Simulation summary

formula, symmetry, case, theory, result
Ba2BiAlO6, #225, at a temperature of 300 K, r2SCAN, ω at 50% κph accumulation 76 cm^-1; ω at 90% κph accumulation 261 cm^-1
CsVF4, #13, at a temperature of 300 K, r²SCAN+U, ω at 50% κph accumulation 119 cm^-1; ω at 90% κph accumulation 386 cm^-1
Zn2In2S5, #160, at a temperature of 300 K, r²SCAN+rVV10, ω at 50% κph accumulation 45 cm^-1; ω at 90% κph accumulation 104 cm^-1
GdY7O12, #24, at a temperature of 600 K, r2SCAN, ω at 50% κph accumulation 53 cm^-1; ω at 90% κph accumulation 118 cm^-1
ErSeI, #59, at a temperature of 600 K, r²SCAN+rVV10, ω at 50% κph accumulation 43 cm^-1; ω at 90% κph accumulation 122 cm^-1
Ca2PtO4, #55, at a temperature of 600 K, r2SCAN, ω at 50% κph accumulation 89 cm^-1; ω at 90% κph accumulation 273 cm^-1
La(H2PO2)3, #2, at a temperature of 300 K, r2SCAN, ω at 50% κph accumulation 37 cm^-1
Ag2GaBS4, #82, at a temperature of 300 K, r2SCAN, ω at 50% κph accumulation 40 cm^-1; ω at 90% κph accumulation 139 cm^-1